Compound; Symmetry; Theory; Result
Mo2AlRh; I4/mmm; MACE-MPA-0 (machine-learned potential); unit-cell volume (8 atoms) 117.9 Å³
Nb2CIn MAX phase; P63/mmc; r²SCAN; unit cell volume (Z = 2) 126.6 Å³
VRh₃; Pmmn; r²SCAN; "unit cell volume 107.6 Å³; number of atoms in the cell 8"
bcc zirconium; -; GGA-PBEsol; volume of the conventional unit cell (2 atoms) 43.61 Å³
Y₃Sc₃C₂; C2; HSEsol; "unit cell volume 351.2 Å³; number of formula units Z 2"
thallium hexafluorogermanate; Fm3̄m; r²SCAN; cell volume V (Z = 4) 619.2 Å³
Rb2SF6; C2/m; r²SCAN; "volume of the conventional unit cell (Z = 4) 682.6 Å³; volume per atom 18.96 Å³"
Sc₅NiRh₄; P4/mmm; r²SCAN; "volume of the conventional unit cell 163.6 Å³; number of formula units Z 1; volume per atom 16.36 Å³"
V2Rh3Si; Cmmm; r²SCAN; "cell volume V 320.4 Å³; number of formula units Z 4"
B2 PdBe; -; GGA-PBE; "cell volume 22.64 Å³; number of atoms in the cell 2; volume per atom 11.32 Å³"
NaSr₂RuO₆; P2₁/c; r²SCAN; unit-cell volume (20 atoms) 265.0 Å³
In₄Bi₂SeS; I4̄m2; r²SCAN; "volume of the conventional unit cell 436.8 Å³; number of atoms in the cell 16; volume per atom 27.30 Å³"
Pb₂HgSe₂Te; P3̄m1; CAM-B3LYP+SOC; cell volume V (6 atoms) 177.0 Å³
CuSbF₄; Cmmm; PET-MAD-S 1.6 (machine-learned potential); "volume of the unit cell 179.2 Å³; number of atoms in the cell 12"
Ti2TaAl; P4/mmm; GGA-PBEsol; volume of the unit cell (Z = 1) 65.88 Å³
r-BN; R3m; r2SCAN+D4; "unit cell volume (hexagonal axes) 53.40 Å³; number of formula units Z 3"
CdRh₂S₄; Fd3̄m; r²SCAN; "cell volume 1061 Å³; number of formula units Z 8"
Mg₃NiRh₂; Cmmm; r²SCAN; "unit cell volume 173.2 Å³; number of formula units Z 2; volume per atom 14.43 Å³"
SnPbSi2O8; Pmmm; MACE-MPA-0 (machine-learned potential); "volume of the conventional unit cell (Z = 1) 128.3 Å³; volume per atom 10.70 Å³"
Na₂TaBr₆; Fm3̄m; LDA; conventional cell volume (36 atoms) 982.2 Å³
ScPa₃S₄; Pm3̄m; r²SCAN; "volume of the unit cell 162.4 Å³; number of atoms in the cell 8"
Li5CuO2Te; P4/mmm; MACE-MPA-0 (machine-learned potential); "unit cell volume (Z = 1) 136.4 Å³; volume per atom 15.16 Å³"
GeAsSe; Pnna; HSE06+D3; "unit cell volume 576.7 Å³; number of formula units Z 8; volume per atom 24.03 Å³"
HfPtSn; F4̄3m; MACE-MPA-0 (a learned potential that was trained on PBE), at its own relaxed structure and not DFT's; "conventional cell volume 259.6 Å³; number of atoms in the cell 12"